CdZnSe2 (cadmium zinc selenide) [P3m1, trigonal], arsenic atom occupying a selenium lattice site (next to 3 Cd and 1 Zn), 1 in every 18 substituted by DFT (r2SCAN) -> length of lattice vector a 4.141 Å, unit-cell parameter c 6.921 Å, average bond length at the dopant site (4 nearest neighbors) 2.532 Å, atomic volume change ΔΩ/Ω0 -0.168 %
CsSnBr3 [Pbam] by r2SCAN+rVV10 -> V/N 38.6 Å³ per atom
Bi2 C1 Hf2 Na2 [I4/mmm, tetragonal] by DFT (LDA) -> ΔHf -0.39 eV/atom
vacancy-ordered double perovskite Cs2SnBr6 [Fm-3m] by DFT (r2SCAN) -> ΔHf -1.57 eV/atom